DFT results

We ran r²SCAN on Ti3P-type Nb3Si (space group P42/n) (remark: without LO-TO splitting) and found that its top zone-centre optical mode is 415 cm^-1.

When B<sub>2</sub>NP (space group No. 115) (+1% uniaxial strain along [001]) is calculated with TASK, the calculated direct band gap is 0.794 eV.

We ran HSE06 on the (0001) surface of LaSc(PO4)2 (space group P-3m1) (ending in half a plane of LaO2 over P, from the bulk band edges) and found that its conduction band minimum below the vacuum level is 0.27 eV.

We ran r²SCAN+rVV10 on Ni<sub>3</sub>Sn<sub>4</sub> (100) (C2/m)/LaMg<sub>3</sub> (100) (Fm-3m) and found that its minimum interfacial distance is 2.55 Å.

When KNaSe<sub>3</sub> (space group No. 36) is calculated with r²SCAN+rVV10 shifted to the HSE06 gap, the refractive index at 589 nm for light polarized along a is 3.52, the refractive index for 589 nm light polarised parallel to the b-axis is 2.21 and the refractive index for 589 nm light polarised parallel to the c-axis is 2.81.

When the Sr<sub>2</sub>Ge (100) (Pnma)/ScAlN<sub>2</sub> (010) (Pmc2<sub>1</sub>) [wurtzite (10-10)] interface is calculated with r²SCAN+rVV10 with HSE06 band edges, the VBO (film − the substrate) is 2.24 eV and the CBO (film − the substrate) is -1.18 eV.

When HfTeH<sub>2</sub> (space group No. 160) is calculated with sX-LDA, the calculated band gap is 0.47 eV.

We ran r²SCAN on Sc3HfZr4 (space group Pmm2) and found that its ε<sub>2</sub> at 0.5 eV excluding the intraband (Drude) term is 62, its ε<sub>2</sub> at 0.75 eV excluding the intraband (Drude) term is 38, its ε<sub>2</sub> at 1 eV excluding the intraband (Drude) term is 28, its ε<sub>2</sub> at 1.25 eV excluding the intraband (Drude) term is 23, its ε<sub>2</sub> at 1.5 eV excluding the intraband (Drude) term is 24 and its ε<sub>2</sub> at 2 eV excluding the intraband (Drude) term is 23.